First-principles data

According to r²SCAN, Ba1 O7 V2 Zn1 in P2₁/c has a S_vib(50 K) of 29 J/(mol K), a S_vib(100 K) of 80 J/(mol K), a S_vib(200 K) of 176 J/(mol K), a S_vib(298 K) of 252 J/(mol K), a S_vib(600 K) of 412 J/(mol K) and a S_vib(1000 K) of 544 J/(mol K).
According to r²SCAN, C1 Ca1 K2 O8 Si2 in P6₃22 has a S_vib(50 K) of 20 J/(mol K), a S_vib(100 K) of 76 J/(mol K), a S_vib(200 K) of 186 J/(mol K), a S_vib(298 K) of 272 J/(mol K), a S_vib(600 K) of 462 J/(mol K) and a S_vib(1000 K) of 623 J/(mol K).
At the r2SCAN+rVV10 level, non-crystalline 66Al₂O₃-34La₂O₃ (mol%) (remark: a learned potential made the glass) shows a vibrational entropy S_vib at 300 K of 2.15 k_B per atom and a phonon zero-point energy of 77.0 meV/atom.
At the r²SCAN level, Cu2 In7 La3 in Cmmm shows a hull distance of 28 meV/atom, a cohesive energy of the solid of 3.54 eV per atom, a DOS(EF) of 0.54 per eV per atom, an unenhanced Sommerfeld coefficient γ of 15.1 mJ/(mol K²) and a mass density of 7.35 g/cm^3.
According to r²SCAN, SrLa5Zn4 in P4/mmm has a hull distance of 30 meV/atom, a cohesive energy of the solid of 2.97 eV per atom, a DOS(EF) of 0.81 per eV per atom, an unenhanced Sommerfeld coefficient γ of 19.1 mJ/(mol K²) and a mass density of 5.69 g/cm^3.
According to r²SCAN, Ti2NbMo in C2/m has a hull distance of 47 meV/atom, a cohesive energy of the solid of 5.38 eV per atom, a DOS(EF) of 1.26 per eV per atom, an unenhanced Sommerfeld coefficient γ of 11.84 mJ/(mol K²) and a mass density of 6.98 g/cm^3.
At the r2SCAN, harmonic level, SrMg4Ge2 in P42/mnm shows a vibrational contribution to the entropy at 298 K using the r²SCAN functional of 233.1 J/(mol K), a largest vibrational wavenumber at the Brillouin-zone centre (r2SCAN, LO shift omitted) of 294 1/cm, a softest unstable phonon frequency calculated with the r2SCAN functional (negative, or 0 if there is none) of 0 1/cm, a r2SCAN wavenumber of the lowest Γ-point optical phonon (negative when imaginary) of 83 1/cm, a phonon DOS centroid (r2SCAN) of 167 1/cm and a zero-point vibrational energy (ZPVE) from the r2SCAN meta-GGA of 31.0 meV/atom.
At the r²SCAN level, Al4 C4 Hf1 in P-3m1 shows a heat capacity per unit mass at 300 K of 0.467 J g⁻¹ K⁻¹ and an electronic heat capacity of 0.9 J/(mol K).
At the r²SCAN level, CaLaPt8Ga2 in P6/mmm shows a hull distance of 3 meV/atom, a cohesive energy of the solid of 5.65 eV per atom, a DOS(EF) of 0.42 per eV per atom, an unenhanced Sommerfeld coefficient γ of 11.8 mJ/(mol K²), a mass density of 14.25 g/cm^3 and a formation enthalpy with spin-orbit coupling of -0.858 eV per atom.
According to PBEsol+DMFT, Co1 Sc6 Se2 in P-62m has a γ of 32.787 mJ/(mol K²).
At the PBEsol+DMFT level, Al1 Mn3 Ta2 in Cmmm ((001) plane strained biaxially by +2.4%, remaining dimensions unchanged) shows a γ of 37.284 mJ/(mol K²).
According to PBEsol+DMFT, Fe1 Na1 S4 Ti1 in Cm (at a pressure of 2.5 GPa) has a γ of 45.276 mJ/(mol K²).
According to r²SCAN, SmAgAs2 in Pnma has a hull distance of 5 meV/atom, a DOS(EF) of 0.11 per eV per atom, an unenhanced Sommerfeld coefficient γ of 1.08 mJ/(mol K²) and a mass density of 7.94 g/cm^3.
According to r²SCAN, As4 Fe2 Hf3 Pd2 in Pm has a hull distance of 40 meV/atom, a cohesive energy of the solid of 5.08 eV per atom, a DOS(EF) of 0.16 per eV per atom, an unenhanced Sommerfeld coefficient γ of 4.1 mJ/(mol K²), a mass density of 10.14 g/cm^3 and a formation enthalpy with spin-orbit coupling of -0.709 eV per atom.
According to r2SCAN+rVV10, CsAuCmTe₃ in Cmcm has a hull distance of 42 meV/atom, a cohesive energy of the solid of 3.75 eV per atom, a DOS(EF) of 0.48 per eV per atom, an unenhanced Sommerfeld coefficient γ of 1.35 ×10⁻⁴ k_B/K per atom, a mass density of 7.52 g/cm^3 and a net magnetisation of 0.00 μB per formula unit.
According to r²SCAN, Ga1 O5 Ra3 in I4/mcm has a hull distance of 47 meV/atom, a cohesive energy of the solid of 4.78 eV per atom, a DOS(EF) of 0.61 per eV per atom, an unenhanced Sommerfeld coefficient γ of 12.87 mJ/(mol K²), a mass density of 8.22 g/cm^3 and a formation enthalpy with spin-orbit coupling of -2.401 eV per atom.
At the r²SCAN level, Cr1 Mn1 Zr1 in Pm shows a hull distance of 59 meV/atom, a cohesive energy of the solid of 4.16 eV per atom, a DOS(EF) of 0.69 per eV per atom, an unenhanced Sommerfeld coefficient γ of 4.86 mJ/(mol K²) and a mass density of 6.60 g/cm^3.
At the r2SCAN+rVV10 level, Se6 Ti2 Zr1 in C2/m shows a hull distance of 26 meV/atom, a cohesive energy of the solid of 4.92 eV per atom, a DOS(EF) of 0.07 per eV per atom, an unenhanced Sommerfeld coefficient γ of 1.53 mJ/(mol K²) and a mass density of 5.08 g/cm^3.
At the PBEsol+DMFT level, Co7 W1 in Fm-3m shows a γ of 75.624 mJ/(mol K²).
According to r2SCAN+U, Cu2 Fe3 O24 P6 Ti1 in P1 has a hull distance of 54 meV/atom, a DOS(EF) of 0.12 per eV per atom, an unenhanced Sommerfeld coefficient γ of 10.4 mJ/(mol K²) and a mass density of 3.50 g/cm^3.
At the r²SCAN level, Na2RuO3 in C2/c shows a CV at 50 K of 11.4 J/(mol K), a CV at 100 K of 43.8 J/(mol K), a CV at 200 K of 94.2 J/(mol K), a CV at 298 K of 118.8 J/(mol K), a CV at 600 K of 141.0 J/(mol K) and a CV at 1000 K of 146.4 J/(mol K).
At the r²SCAN level, Rh2 Si2 Zr1 in P2₁/m shows a hull distance of 52 meV/atom, a cohesive energy of the solid of 6.18 eV per atom, a DOS(EF) of 0.33 per eV per atom, an unenhanced Sommerfeld coefficient γ of 3.90 mJ/(mol K²) and a mass density of 7.63 g/cm^3.
According to PBEsol+DMFT, Mo1 Si2 V3 in Fmm2 has a γ of 23.010 mJ/(mol K²).
At the PBEsol+DMFT level, MgZrPd2 in P4/mmm shows a γ of 6.620 mJ/(mol K²).